We ran HSE06 on EuSi2 (I41/amd) (remark: other calculations of this phase find no net moment) and found that its total moment μ_tot is 7.0 μB per formula unit.